Computed values

| formula | symmetry | system | functional | remark | result |
|---|---|---|---|---|---|
| uranium trioxide (UO3) | Pm-3m, no. 221 | U_i | r²SCAN with HSE06 band edges | further charges may be stable; The perfect crystal gains by a distortion that a defect or a carrier set off in another calculation, so it is probably unstable at 0 K, and these numbers are for the undistorted form | transition level (6+/5+) above Ev 1.55 eV; transition level (6+/5+) below Ec 1.69 eV; transition level (5+/3+) above Ev 1.86 eV; transition level (5+/3+) below Ec 1.38 eV |
| zinc oxide (ZnO) | - | Na_Zn–Na_Zn center | r²SCAN | - | double acceptor level (1-/2-) above Ev 0.47 eV |
| Ba4Zr3O10 | I4/mmm, no. 139 | H_i | DD-RSH-CAM | - | transition level (1+/1-) above Ev 4.20 eV; transition level (1+/1-) below Ec 1.70 eV |
| Ba2ZrTiO6 | Fm-3m | La on Ba's site | HSE | further charges may be stable | donor level (1+/0) above Ev 3.79 eV; donor level (1+/0) below Ec 0.08 eV |
| Mg8B5N10I | Imma, no. 74 | C_N, crystallographic position 16j, x/a = 0.14, y/b = 0.12, z/c = 0.1 | DD-RSH-CAM | - | acceptor level (0/1-) above Ev 3.11 eV; acceptor level (0/1-) below Ec 2.26 eV |
| gallium nitride (GaN) | - | V_Ga–F_i center | HSE | v_Ga–F_i(-4) may not be converged; v_Ga–F_i can rearrange into a lower defect | transition level (2-/4-) above Ev 2.97 eV; transition level (2-/4-) below Ec 0.22 eV |
| NaZnP | P4/nmm, no. 129 | Fe_Zn | HSE | - | donor level (1+/0) above Ev 0.18 eV; donor level (1+/0) below Ec 1.59 eV; acceptor level (0/1-) above Ev 1.36 eV; acceptor level (0/1-) below Ec 0.41 eV |
| zircon-type scandium vanadate | I41/amd, no. 141 | vanadium antisite on the scandium site | HSE | further charges may be stable | double donor level (2+/1+) above Ev 1.04 eV; double donor level (2+/1+) below Ec 3.20 eV; donor level (1+/0) above Ev 1.89 eV; donor level (1+/0) below Ec 2.35 eV |
| yttrium oxyfluoride (YOF) | P21/c, no. 14 | Mg_Y | r²SCAN with HSE06 band edges | - | acceptor level (0/1-) above Ev 1.21 eV; acceptor level (0/1-) below Ec 5.45 eV |
| bixbyite scandium oxide | - | F_O–Mg_Sc center | r²SCAN | - | donor level (1+/0) above Ev -0.13 eV |
| BaAl2(P2O7)2 | P-1, no. 2 | O_i | HSE | - | double acceptor level (1-/2-) above Ev 2.77 eV; double acceptor level (1-/2-) below Ec 4.71 eV |
| Aurivillius-phase Bi2W2O9 | Pbcn, no. 60 | O_i | HSE | further charges may be stable | double donor level (2+/1+) above Ev 0.64 eV; double donor level (2+/1+) below Ec 2.93 eV; donor level (1+/0) above Ev 1.16 eV; donor level (1+/0) below Ec 2.41 eV; transition level (0/2-) above Ev 2.17 eV; transition level (0/2-) below Ec 1.39 eV |
| hexagonal lanthanum oxide | P-3m1, no. 164 | Al_La–N_O center | PBE0 | Al_La–N_O(+5) may not be converged | transition level (5+/4+) above Ev 1.74 eV |
| CaSeO4 | I41/a | La on Ca's site | HSE | - | transition level (1+/1-) above Ev 4.39 eV; transition level (1+/1-) below Ec 1.39 eV |
| BaMg3(CO3)4 | R32 | interstitial H | r²SCAN with HSE06 band edges | - | transition level (1+/1-) above Ev 3.59 eV; transition level (1+/1-) below Ec 3.22 eV |
| IGZO (InGaZnO4) | P2/m, no. 10 | Zn_Ga–V_In center, ordered alloy | r²SCAN | Zn_Ga–v_In(-4) can rearrange into a lower defect; Zn_Ga–v_In(-4) may not be converged; Zn_Ga–v_In can rearrange into a lower defect | transition level (3-/4-) above Ev 1.18 eV |
| Ag2Ga2Te3Se | C2 | Te vacancy, site 2a at 0 0.71 0 | DD-RSH-CAM | - | transition level (2+/0) above Ev 0.45 eV; transition level (2+/0) below Ec 1.12 eV; acceptor level (0/1-) above Ev 0.99 eV; acceptor level (0/1-) below Ec 0.58 eV; double acceptor level (1-/2-) above Ev 1.17 eV; double acceptor level (1-/2-) below Ec 0.41 eV |
| wurtzite beryllium oxide | - | O_i | r²SCAN with HSE06 band edges | further charges may be stable | donor level (1+/0) above Ev 1.34 eV; donor level (1+/0) below Ec 8.24 eV; transition level (0/2-) above Ev 5.68 eV; transition level (0/2-) below Ec 3.89 eV |
| M-type terbium tantalate | - | Cl_O, Wyckoff site 8f, x = 0.16, y = 0.29, z = 0.66 | r²SCAN with HSE06 band edges | further charges may be stable; 4f levels left out | donor level (1+/0) above Ev 4.25 eV; donor level (1+/0) below Ec 1.46 eV |
| Ga4As3P | P-43m, no. 215 | V_Ga | r²SCAN with HSE06 band edges | - | transition level (3+/1+) above Ev 0.20 eV; transition level (3+/1+) below Ec 1.47 eV; transition level (1+/1-) above Ev 0.47 eV; transition level (1+/1-) below Ec 1.20 eV; double acceptor level (1-/2-) above Ev 0.51 eV; double acceptor level (1-/2-) below Ec 1.16 eV |
| Dy2ZnS4 | Pnma, no. 62 | Zn_S, Wyckoff position 8d at (0.17, 0.52, 0.25) | HSE | further charges may be stable; 4f levels left out | transition level (4+/2+) above Ev 1.35 eV; transition level (4+/2+) below Ec 1.97 eV; transition level (2+/0) above Ev 2.51 eV; transition level (2+/0) below Ec 0.81 eV; acceptor level (0/1-) above Ev 3.20 eV; acceptor level (0/1-) below Ec 0.12 eV |
| silicon (Si) | - | N_Si–C_i center | HSE | - | donor level (1+/0) above Ev 0.43 eV; donor level (1+/0) below Ec 0.71 eV; acceptor level (0/1-) above Ev 0.98 eV; acceptor level (0/1-) below Ec 0.16 eV |
| V2WO8 | Cm, no. 8 | W_i | HSE | - | transition level (6+/5+) above Ev 1.90 eV; transition level (6+/5+) below Ec 0.76 eV |
| B1 barium telluride | - | Te_i | HSE | further charges may be stable | transition level (2+/0) above Ev 0.28 eV; transition level (2+/0) below Ec 2.02 eV |
| InAl4Sb5 | Imm2, no. 44 | Sn_In | r²SCAN+rVV10 with HSE06 band edges | - | donor level (1+/0) above Ev 1.14 eV; donor level (1+/0) below Ec 0.46 eV; acceptor level (0/1-) above Ev 1.38 eV; acceptor level (0/1-) below Ec 0.22 eV |
| Ti2RhIrAs2 | Pm, no. 6 | O_As, 1a position with (x, y, z) = (0.37, 0, 0.12) | r²SCAN with HSE06 band edges | further charges may be stable | acceptor level (0/1-) above Ev 0.38 eV; acceptor level (0/1-) below Ec 1.35 eV; double acceptor level (1-/2-) above Ev 0.99 eV; double acceptor level (1-/2-) below Ec 0.73 eV; triple acceptor level (2-/3-) above Ev 1.27 eV; triple acceptor level (2-/3-) below Ec 0.45 eV |
| β-tin monosulfide | - | V_Sn | HSE | By its imaginary polar vibration the perfect crystal would distort at 0 K, and these numbers are for the undistorted form | acceptor level (0/1-) above Ev 0.00 eV; acceptor level (0/1-) below Ec 0.57 eV; double acceptor level (1-/2-) above Ev 0.00 eV; double acceptor level (1-/2-) below Ec 0.57 eV |
| Ba2Ho(BO3)2Cl | P21/m, no. 11 | V_Cl | HSE | 4f levels left out | donor level (1+/0) above Ev 4.19 eV; donor level (1+/0) below Ec 1.62 eV; acceptor level (0/1-) above Ev 4.98 eV; acceptor level (0/1-) below Ec 0.84 eV |
| CdZn4S5 | P3m1, no. 156 | V_Cd, 1a position with (x, y, z) = (0, 0, 0.21) | HSE | further charges may be stable | transition level (2+/0) above Ev 0.23 eV; transition level (2+/0) below Ec 2.33 eV; acceptor level (0/1-) above Ev 0.91 eV; acceptor level (0/1-) below Ec 1.66 eV; double acceptor level (1-/2-) above Ev 0.91 eV; double acceptor level (1-/2-) below Ec 1.65 eV |
| BaSiN2 | Cmce | P on Si's site | r²SCAN with HSE06 band edges | - | transition level (1+/1-) above Ev 3.29 eV; transition level (1+/1-) below Ec 0.83 eV |
| Nb2Se9 | P-1, no. 2 | Sb_Se, Wyckoff position 2i (0.08, 0.84, 0.17) | DD-RSH-CAM | - | acceptor level (0/1-) above Ev 0.75 eV; acceptor level (0/1-) below Ec 0.89 eV |
| Ge2SiO6 | C2/c, no. 15 | F_O, Wyckoff site 8f, x = 0.1, y = 0.17, z = 0.16 | HSE | - | donor level (1+/0) above Ev 3.73 eV; donor level (1+/0) below Ec 2.17 eV; acceptor level (0/1-) above Ev 4.18 eV; acceptor level (0/1-) below Ec 1.72 eV |